First-principles data

| Formula | Space group | System | Functional | Remark | Result |
|---|---|---|---|---|---|
| orthorhombic bismuth orthotantalate | - | conduction electrons | r²SCAN with spin–orbit coupling | - | Seebeck coefficient at 900 K and a carrier concentration of 1e+18 cm⁻³ -733 μV/K; Seebeck coefficient at 900 K and a carrier concentration of 1e+19 cm⁻³ -535 μV/K; Seebeck coefficient at 900 K and a carrier concentration of 1e+20 cm⁻³ -338 μV/K; Seebeck coefficient at 900 K and a carrier concentration of 1e+21 cm⁻³ -151 μV/K |
| DyRhBi | P-62m | - | DFT (r2SCAN) | metallic, and in good metals electrons carry most of the heat | Pugh ratio (K/G) 2.45; P-wave velocity VP 3.73 km s⁻¹; S-wave velocity VS 1.92 km s⁻¹; mean acoustic wave velocity 2.15 km s⁻¹; Debye temperature (ΘD) 228 K; κL,min 0.54 W/(m·K) |
| dimagnesium plumbide (Mg2Pb) | Pnma | - | DFT (r2SCAN) | - | (ρλ)_max (worst transport axis) 38.4 ×10⁻¹⁶ Ω m² |
| Ba2Ag4InSn3 | P-4m2 | - | HSEsol | - | DOS near EF (about ±0.4 eV) 0.437 states/eV per atom |